DFT-r2SCAN predicts that the (110) surface of inverse Heusler Fe₂CoSi (F-43m) has a surface energy of 2.31 J/m².
r²SCAN+rVV10 predicts that the (311) surface of sulvanite Cu3NbTe4 (P-43m) (remark: may be polar) has a surface energy of 0.71 J/m².
r²SCAN+rVV10 gives the (100) surface of monoclinic YHf₂O₅Cl (P2₁/c) a surface energy of 0.20 J/m².
DFT-HSE06 predicts that the (010) surface of orthorhombic Sc₆NiGa₅ intermetallic (Cmmm) (13.9-Å-thick slab) (remark: doubtful: it includes the strain energy of another functional's geometry) has a surface energy of 1.16 J/m².
DFT-r2SCAN predicts that the (101) surface of tetragonal hafnium titanium palladium antimonide (HfTi₂Pd₄Sb₄) (I-42m) (terminated by half a layer of Sb over Pd) has a surface energy of 1.31 J/m².
DFT-r2SCAN predicts that the (121) surface of tetragonal ordered Cd₀.₅Zn₀.₅GeP₂ (I-4) has a surface energy of 0.82 J/m².
r²SCAN+rVV10 gives the (103) surface of chalcopyrite CdSiAs2 (I-42d) a surface energy of 0.89 J/m².
DFT-r2SCAN gives the (100) surface of Ti2MnRu3Si2 (P-4m2) a surface energy of 2.32 J/m².
r²SCAN+U gives the (01-11) surface of trigonal copper gallium chromium oxide (Cu₂GaCrO₄) (P-3m1) (terminated by half a layer of O over half a layer of CuO, half a layer of Ga, half a layer of CuO, half a layer of O and Cr) a surface energy of 1.42 J/m².
MACE-MPA-0+D3(BJ) (machine-learned potential) gives the (11-20) surface of trigonal K₃Cl₂I (P-3m1) (6.9-Å-thick slab) a surface energy of 0.39 J/m².
HSE12 gives the (100) surface of In8Sn3 (C2/m) (15.3 Å film) (remark: doubtful: it includes the strain energy of another functional's geometry) a surface energy of 0.39 J/m².
DFT-r2SCAN gives the (10-10) surface of hexagonal Ti₂Sn intermetallic (P6₃/mmc) (8.1-Å-thick slab) a surface energy of 1.78 J/m².
r²SCAN+rVV10 predicts that the (110) surface of Ag2CuAsS4 (I-42m) has a surface energy of 0.47 J/m².
DFT-r2SCAN predicts that the (010) surface of monoclinic Ag₂HgGeSeTe₃ (Cm) (4.4-Å-thick slab) has a surface energy of 0.33 J/m².
DFT-r2SCAN gives the (100) surface of tetragonal CuZnAuSiTe₄ (I-4) a surface energy of 0.37 J/m².
DFT-r2SCAN gives the (11-20) surface of rhombohedral BeCd₃S₂Te₂ (R3m) (6.3-Å-thick slab) a surface energy of 0.33 J/m².
HSE12s predicts that the (10-10) surface of hexagonal aluminum silicide (Al₅Si) (P-62m) (16.9-Å-thick slab) (remark: doubtful: it includes the strain energy of another functional's geometry) has a surface energy of 1.03 J/m².
DFT-r2SCAN predicts that the (001) surface of BaTeO3 (P21/m) (ending in O over Te) has a surface energy of 0.21 J/m².
DFT-r2SCAN gives the (100) surface of tetragonal manganese iridium zinc carbide (Mn₄Ir₂Zn₂C) (P4/mmm) a surface energy of 1.91 J/m².
r²SCAN+rVV10 predicts that the (010) surface of HfPd5 (Cmmm) has a surface energy of 1.79 J/m².
r²SCAN+rVV10 predicts that the (10-4) surface of monoclinic KGdGeS₄ (P2₁) (terminated by K (out of K₂Gd₂) over S, half a layer of K₂Gd₂, Ge, 3 S, S, 3 S, Ge, KGd₂ (out of K₂Gd₂) and Ge) has a surface energy of 0.38 J/m².
DFT-r2SCAN predicts that the (10-10) surface of hexagonal ErSi₂ (terminated by Si over Er) has a surface energy of 0.78 J/m².
r²SCAN+rVV10 predicts that the (001) surface of monoclinic C₁₂H₂₂CaO₁₄ (C2) (terminated by H over O) has a surface energy of 0.17 J/m².
DFT-r2SCAN gives the (100) surface of monoclinic bismuth iron oxide (Bi₅Fe₂O₁₂) (C2/m) (terminated by Bi over Bi and 2 O) a surface energy of 0.40 J/m².
r²SCAN+U gives the (10-14) surface of Rb3Cr(OH)6 (R-3c) (ending in H over Rb0.5OH2 (out of RbO2H2), Rb0.5O (out of RbO2H2), O and RbCr) a surface energy of 0.26 J/m².